Calculated properties

When a carbon-on-arsenic substitution in SrCaMgSbAs [No. 36] is calculated with r2SCAN+rVV10 with HSE06 band edges, the zero-phonon line (ZPL) for electron capture at q = 0 is 1.04 eV, the Franck-Condon shift d_FC for capture of an electron by a center of charge 0 is 0.33 eV, the average phonon energy ⟨ħω⟩ for electron trapping at a defect of charge 0 is 24 meV, the lower limit of the Huang-Rhys parameter for electron capture at q = 0 is 13.3, the classical electron capture barrier for charge state 0 is 0.39 eV and the PL band maximum ħω_max for radiative capture of a CBM electron in charge state 0 is 0.71 eV.

We ran r²SCAN on Sr₅ZnIn₄ [No. 123] and found that its DOS at E_F is 0.56 per eV per atom.